{"compound": "La3AlVS7", "space_group": "P63", "system": "T = 300 K", "method": "DFT (r2SCAN)", "lattice thermal conductivity within one 100 nm grain (a) [W/(m K)]": 1.2, "lattice thermal conductivity within one 100 nm grain (b) [W/(m K)]": 1.2, "lattice thermal conductivity within one 100 nm grain (c) [W/(m K)]": 2.2}
{"compound": "Rb2LiNpCl6", "space_group": "C2/m", "method": "r2SCAN+U", "magnetisation [T]": 0.16}
{"compound": "HoCu2In", "space_group": "Fm-3m", "method": "DFT (r2SCAN)", "formation energy [eV/atom]": -0.4}
{"compound": "Rh3Cd2In", "space_group": "P4/mmm", "method": "SevenNet-0 (machine-learned potential)", "formation energy [eV/atom]": -0.2}
{"compound": "antiperovskite Li3HTe", "method": "DFT (r2SCAN)", "volume [Å³/atom]": 15}
{"compound": "MgZnCdHgSe4", "space_group": "I-4", "method": "DFT-PBEsol", "computed smallest direct gap [eV]": 0.672}
{"compound": "Ag2Cu2TiSe4", "space_group": "I-42m", "system": "using the Ag2Cu2TiS4 cell parameters", "method": "hybrid DFT (HSE06)", "lowest optical phonon at the zone centre (negative if imaginary) [cm⁻¹]": 26.47}
{"compound": "NaLiAlF5", "space_group": "C2/c", "method": "DFT (r2SCAN)", "formation energy [eV/atom]": -3.5}